{"compound": "SiSe2", "space_group": "P21/c, No. 14", "system": "P substituting for Si (PSi), 4e site (0.34, 0.15, 0.72)", "method": "r²SCAN+rVV10 with HSE06 band edges", "zero phonon line (electron capture at charge +1) [eV]": 1.66, "relaxation energy (electron capture at charge +1) [eV]": 0.68, "mean phonon energy (electron capture at charge +1) [meV]": 25, "lower bound on the Huang Rhys factor (electron capture at charge +1)": 27.2, "classical barrier to nonradiative capture (electron capture at charge +1) [eV]": 0.35, "emission peak if radiative (electron capture at charge +1) [eV]": 0.97}